| crystal | symmetry | theory | nearest neighbours (H–O) [Å] | nearest neighbours (H–N) [Å] | nearest neighbours (C–H) [Å] | nearest neighbours (O–N) [Å] | nearest neighbours (C–O) [Å] | nearest neighbours (C–N) [Å] |
|---|---|---|---|---|---|---|---|---|
| triclinic C16H24N6O10 | P-1 | r2SCAN+rVV10 | 0.98 | 1.01 | 1.08 | 1.23 | 1.26 | 1.36 |